Crystal	Symmetry	Case	Theory	Remark	Result
HfNbIn$_{2}$	P4/mmm	-	r²SCAN	-	electron occupation of the 5d subshell per hafnium atom 3.1; occupied Hf 5d band center relative to the Fermi level -2.02 eV; electron occupation of the 4d subshell per niobium atom 4.4; occupied Nb 4d band center relative to the Fermi level -1.81 eV; electron occupation of the 5s subshell per indium atom 1.0; occupied In 5s band center relative to the Fermi level -6.59 eV
Y$_{2}$Pt$_{5}$Cu$_{2}$Zn	P4/mbm	-	r²SCAN	-	Fermi-level density of states g(E$_{F}$) in the presence of SOC 0.35 per eV per atom; SOC-corrected cohesive energy 5.12 eV per atom
zirconium(IV) fluoride (ZrF$_{4}$)	P2$_{1}$/c	fluorine vacancy, on the 4e position, fractional coordinates 0.14, 0.66, 0.52	DD-RSH-CAM	-	(0/+) CTL above the VBM 9.64 eV; donor ionization energy (0/+) 1.55 eV
Ti3VRu2	P4/mmm	-	r²SCAN	-	maximum spin moment within an atomic sphere 2.02 Bohr magnetons
ordered Ge$_{0.75}$Si$_{0.25}$O$_{2}$	P3$_{2}$21	hole-type charge carriers	HSE06 + spin-orbit coupling	The holes are so heavy that they may hop rather than move in bands, which the calculation assumes	thermoelectric power (TEP) at 300 K with doping of 1e+18 per cubic centimetre 795 μV K⁻¹; thermoelectric power (TEP) at 300 K with doping of 1e+19 per cubic centimetre 597 μV K⁻¹; thermoelectric power (TEP) at 300 K with doping of 1e+20 per cubic centimetre 399 μV K⁻¹; thermoelectric power (TEP) at 300 K with doping of 1e+21 per cubic centimetre 202 μV K⁻¹
Mn$_{2}$PtSe$_{6}$	C2/m	-	r2SCAN+rVV10	-	average on-site force constant of Mn 171 N/m; average on-site force constant of Pt 289 N/m; average on-site force constant of Se 125 N/m
LiCdGa$_{3}$As$_{4}$	P$\bar{4}$3m	(100) surface	r2SCAN+rVV10	-	surface energy 0.92 J/m^2
AgCrTe2	R3m	-	r2SCAN+rVV10	-	shear modulus 20.2 GPa; tensile modulus 54.5 GPa; ν 0.35; ρ$_{calc}$ 6.67 g/cm3; incompressibility K 57.9 GPa; Ranganathan–Ostoja-Starzewski anisotropy index 0.62
Fe2P-type palladium silicide (0001) on cubic carbon(111)	-	-	r2SCAN+rVV10 with HSE06 band edges	this method failed a lab check: a barrier's change between two metals on one substrate	electron barrier height 4.18 eV; hole barrier height 1.13 eV
cubic indium oxide (110)/ferroelectric orthorhombic hafnium oxide (110)	-	-	r2SCAN+rVV10	-	separation work 3.12 J/m^2; shortest nearest-neighbor distance across the interface 2.06 Å; interface dipole (ID) -0.22 eV
ordered Hg$_{0.25}$Cd$_{0.75}$Te	I$\bar{4}$2m	substitutional lithium on the cadmium site, crystallographic site 2b, atomic coordinates (0, 0, 0.5)	HSE06	further charges may be stable	(-/+) CTL above the VBM 0.09 eV; (-/+) CTL below the CBM 1.06 eV
BaSr$_{2}$CaSb$_{2}$O	I4mm	-	r2SCAN + spin-orbit coupling	The undoped crystal's own electrons and holes change the coefficient by 10 μV/K or more up to 10¹⁸ per cm³ at 900 K, and the second set's often at heavier doping and lower temperature too. Those values hang on the gap, and on giving electrons and holes the same relaxation time. r2SCAN usually makes a gap too narrow. HSE06 gives these bands a gap of 1.27 eV	undoped Seebeck coefficient at 600 K -184 μV K⁻¹; undoped Seebeck coefficient at 900 K -169 μV K⁻¹
Cs$_{2}$AuF$_{6}$	C2/m	-	r²SCAN	-	cell volume per atom 19.2 Å^3/atom
Bi$_{3}$AsTe$_{6}$	R3m	-	Meep, on r2SCAN with the gap of HSE06	-	polarization extinction ratio (PER) of the wire grid at 193 nm 8.3 dB; wire-grid transmission for the passed polarisation at 193 nm 22 %
CuNi2Co3	P4/mmm	on the lattice of PtNi2Co3	PBEsol	-	minimum optical phonon frequency ω$_{min}$ at the Γ point (imaginary modes negative) 104.7 cm⁻¹
ordered Mg$_{0.5}$Hg$_{0.5}$Se	Pna2$_{1}$	-	r2SCAN+rVV10	-	energy offset between the first and second valence bands 0.00 eV
PrZn5	P6/mmm	-	r²SCAN	-	ε$_{2}$ at 0.5 eV excluding the intraband (Drude) term 56; ε$_{2}$ at 0.75 eV excluding the intraband (Drude) term 29; ε$_{2}$ at 1 eV excluding the intraband (Drude) term 30; ε$_{2}$ at 1.25 eV excluding the intraband (Drude) term 28; ε$_{2}$ at 1.5 eV excluding the intraband (Drude) term 21; ε$_{2}$ at 2 eV excluding the intraband (Drude) term 25
YB-terminated yttrium diboride (11$\bar{2}$1)/lanthanum(111) interface	-	-	r2SCAN+rVV10	-	ideal work of separation (W$_{sep}$) 2.46 J/m^2; W$_{ad}$ (capped at 2γ_metal) 1.70 J/m^2; equilibrium wetting angle θ$_{eq}$ 0 degrees; interfacial distance 1.93 Å
Mo$_{2}$O$_{4}$(P$_{2}$O$_{7}$)	Pnma	lithium interstitial, in the growth regime where the defect forms most readily	r2SCAN with HSE06 band edges	further charges may be stable	formation energy (charge +1, Fermi level at VBM) -2.23 eV; formation energy (charge 0, Fermi level at VBM) 0.78 eV
Y$_{2}$RhPtAl$_{4}$	Amm2	-	r²SCAN	-	elastic stiffness constant C$_{44}$ 38.1 GPa; elastic stiffness constant C$_{55}$ 58.0 GPa; elastic stiffness constant C$_{66}$ 90.6 GPa
Hf2SiGeO8	I-4m2	1 + 1 superlattice	PBEsol	-	cell volume per atom 11.1 Å^3/atom
Au$_{5}$As	P4/mmm	-	r²SCAN	-	intraband plasma frequency 7.25 eV; √⟨v_F²⟩ 11.3 ×10⁵ m/s; product of resistivity and mean free path 11.1 ×10⁻¹⁶ Ω m²; smallest intraband plasma frequency 7.09 eV; maximum Drude plasma frequency 7.56 eV; electrical resistivity times electron mean free path (ρ·λ) for transport along the best axis 11.0 ×10⁻¹⁶ Ω m²
Ag$_{2}$HgGeTe$_{4}$	I$\bar{4}$	(001) in-plane biaxial strain of +1.5%, no out-of-plane cell relaxation	HSE06	-	calculated minimum direct band gap 0.517 eV; strain energy 3.637 meV/atom; mean in-plane stress σ$_{∥}$ (positive = tensile) 1.216 GPa
CaZrN$_{2}$	R$\bar{3}$m	-	PET-OMAD-S (machine-learned potential)	-	polycrystalline shear modulus in the Voigt-Reuss-Hill approximation 127.6 GPa; Young's modulus (Voigt–Reuss–Hill average) 303.8 GPa; single-crystal elastic constant C11 351.4 GPa; single-crystal elastic constant C12 80.90 GPa; single-crystal elastic constant C13 68.27 GPa; single-crystal elastic constant C33 336.4 GPa